Crystal  Space group  Functional  Result
BiPtCr2O8  Cmmm  r2SCAN+U  magnitude of the spin contribution to the chromium magnetic moment in the presence of SOC 2.29 μB; net spin magnetic moment including spin–orbit interaction 5.02 μB per formula unit
ScTi2AuN  P4/mmm  DFT (r2SCAN)  magnitude of the spin contribution to the titanium magnetic moment in the presence of SOC 0.17 μB
FeWCl5  C2/c  r2SCAN+U+rVV10  magnitude of the spin contribution to the iron magnetic moment in the presence of SOC 3.56 μB; magnitude of the spin contribution to the tungsten magnetic moment in the presence of SOC 1.86 μB
AgUF6  R-3  r2SCAN+U  magnitude of the spin contribution to the uranium magnetic moment in the presence of SOC 0.83 μB; net spin magnetic moment including spin–orbit interaction 0.94 μB per formula unit
Sc2FeIr9  P4/mmm  DFT (r2SCAN)  magnitude of the spin contribution to the iron magnetic moment in the presence of SOC 3.20 μB
BiHfIrO6  P-31c  DFT (r2SCAN)  magnitude of the spin contribution to the iridium magnetic moment in the presence of SOC 0.68 μB; net spin magnetic moment including spin–orbit interaction 1.70 μB per formula unit
TlCaTiBr6  C2/c  r2SCAN+U+rVV10  magnitude of the spin contribution to the titanium magnetic moment in the presence of SOC 0.89 μB; net spin magnetic moment including spin–orbit interaction 1.00 μB per formula unit
LiNpO2(AsO4)  P-1  DFT (r2SCAN)  magnitude of the spin contribution to the neptunium magnetic moment in the presence of SOC 0.73 μB; net spin magnetic moment including spin–orbit interaction 0.93 μB per formula unit